Calculated properties

At the r²SCAN level, ZnNaHP2O7 in P-1, No. 2 shows an elastic constant (C24) of 0.4 GPa, an elastic constant (C25) of -3.3 GPa, an elastic constant (C26) of 6.6 GPa, an elastic constant (C34) of 6.9 GPa, an elastic constant (C35) of -6.5 GPa and an elastic constant (C36) of 1.0 GPa. At the r²SCAN level, Ga2NiMg8 in C2/m, No. 12 shows an elastic constant (C11) of 90.2 GPa, an elastic constant (C12) of 23.8 GPa, an elastic constant (C13) of 28.1 GPa, an elastic constant (C22) of 102 GPa, an elastic constant (C23) of 39.0 GPa and an elastic constant (C33) of 87.0 GPa.